- CrMn2Co (P4/mmm): r2SCAN C11 224 GPa, C12 89.4 GPa, C13 61.1 GPa, C33 211 GPa, C44 115 GPa, C66 122 GPa